Au2ZnO4 [No. 88] by r²SCAN + SOC → S (undoped, τ ∝ 1/DOS, 900 K) 705 μV/K
Ba2PdP2O8 [No. 12] by r²SCAN + SOC (remark: The holes are so heavy that they may hop rather than move in bands, which the calculation assumes) → S (undoped, τ ∝ 1/DOS, 900 K) -717 μV/K
SnAlSe2 [No. 140] by r²SCAN + SOC (remark: The undoped crystal's own electrons and holes change the coefficient by 10 μV/K or more up to 10²¹ per cm³ at 300 K, up to 10²¹ at 600 K and up to 10²¹ at 900 K, and the second set's often at heavier doping and lower temperature too. Those values, of which some even have their sign reversed, hang on the overlap, and on giving electrons and holes the same relaxation time. r2SCAN can close a real gap. HSE06 gives these bands no gap) → S (undoped, τ ∝ 1/DOS, 300 K) 27 μV/K, S (undoped, τ ∝ 1/DOS, 600 K) 40 μV/K, S (undoped, τ ∝ 1/DOS, 900 K) 53 μV/K
SrAgBi [P63/mmc] by r²SCAN + SOC (remark: The undoped crystal's own electrons and holes change the coefficient by 10 μV/K or more up to 10¹⁹ per cm³ at 300 K, up to 10²⁰ at 600 K and up to 10²⁰ at 900 K, and the second set's often at heavier doping and lower temperature too. Those values, of which some even have their sign reversed, hang on the overlap, and on giving electrons and holes the same relaxation time. r2SCAN can close a real gap) → S (undoped, τ ∝ 1/DOS, 600 K) 48 μV/K, S (undoped, τ ∝ 1/DOS, 900 K) 41 μV/K